Formula & Symmetry & System & Theory & Result \\
\hline
Cd2GeSiP4 & I-4 & electrons & HSE06 with spin–orbit coupling & highest power factor over relaxation time (300 K) 15 ×10¹⁰ W/(m K² s); highest power factor over relaxation time (600 K) 40 ×10¹⁰ W/(m K² s); highest power factor over relaxation time (900 K) 66 ×10¹⁰ W/(m K² s) \\
FeCo$_{4}$Ni$_{8}$ & C2/m & - & r2SCAN meta-GGA & volume 10.7 Å³/atom \\
Cu$_{8}$In$_{3}$Sn & P3m1 & 119Sn Mössbauer resonance & r2SCAN meta-GGA & isomer shift against CaSnO3 or SnO2 (Sn) 2.09 mm/s \\
Rb2PaSnSe4 & P2/m & 119Sn Mössbauer spectrum & r2SCAN+rVV10 & isomer shift against CaSnO3 or SnO2 (Sn) 3.88 mm/s; quadrupole splitting (Sn) -0.17 mm/s; field gradient Vzz (Sn) 2.11 ×10²¹ V/m²; field gradient's asymmetry (Sn) 0.06 \\
alpha-strontium carbodiimide & - & free holes & HSE06 with spin–orbit coupling & highest power factor over relaxation time (300 K) 13 ×10¹⁰ W/(m K² s); highest power factor over relaxation time (600 K) 42 ×10¹⁰ W/(m K² s); highest power factor over relaxation time (900 K) 60 ×10¹⁰ W/(m K² s) \\
LiPO3 & P21/c & - & r2SCAN meta-GGA & electrons per atom (filled shells, P 3p) 1.1; band centre from the valence band top (filled shells, P 3p) -5.38 eV; electrons per atom (filled shells, O 2p) 5.1; band centre from the valence band top (filled shells, O 2p) -2.60 eV \\
SrCuNpSe$_{4}$ & P2$_{1}$/m & - & r2SCAN meta-GGA & states at the Fermi level per eV per atom of its element (Sr 4d) 0.046; states at the Fermi level per eV per atom of its element (Cu 3d) 0.25; states at the Fermi level per eV per atom of its element (Np 6d) 0.084; states at the Fermi level per eV per atom of its element (Np 5f) 1.27; states at the Fermi level per eV per atom of its element (Se 4p) 0.27 \\
ScSi$_{4}$B$_{18}$C & C2/m & - & r2SCAN meta-GGA & electron effective mass 0.84 m_e \\
Sc$_{6}$As$_{2}$P$_{3}$S & C2/m & - & r2SCAN meta-GGA & interband ε2 (3 eV) 11; interband ε2 (5 eV) 8.8 \\
CsCeCr2O8 & C2/m & - & r2SCAN+U & electrons per atom (filled shells, Cr 3d) 3.9; band centre from the valence band top (filled shells, Cr 3d) -6.14 eV; electrons per atom (filled shells, O 2p) 4.7; band centre from the valence band top (filled shells, O 2p) -4.56 eV \\
CaAgP & P$\bar{6}$2m & free holes & HSE06 with spin–orbit coupling & Seebeck coefficient at 600 K (doping 1e+18 per cm³) 164 μV/K; Seebeck coefficient at 600 K (doping 1e+19 per cm³) 183 μV/K; Seebeck coefficient at 600 K (doping 1e+20 per cm³) 69 μV/K \\
LaGeBO5 & P31 & - & an estimate of Ce³⁺'s light (r2SCAN+U ΔSCF and a learned potential's force constants) & estimated Stokes shift of Ce³⁺ 0.82 eV; estimated width of each of Ce³⁺'s two emission bands at 300 K 358 meV \\
Sc$_{2}$FePdC & P4/mmm & - & r2SCAN meta-GGA & colour CIELAB (L*) 73; colour CIELAB (a*) -1; colour CIELAB (b*) 4; colour CIELAB (C*) 4 \\
Gd$_{7}$AlNbV$_{7}$O$_{32}$ & Cm & - & HSE06 hybrid DFT & volume 13.4 Å³/atom \\
Li$_{3}$MnO$_{2}$F$_{2}$ & Cc & - & r2SCAN+U & shear modulus 67 GPa; Young's modulus 163 GPa \\
TiNbPt$_{2}$ & P4/mmm & - & r2SCAN meta-GGA & shear modulus 107 GPa; Young's modulus 278 GPa; Poisson ratio 0.30; density 14 g/cm³; hydrostatic bulk modulus 228 GPa; universal anisotropy index 1.0 \\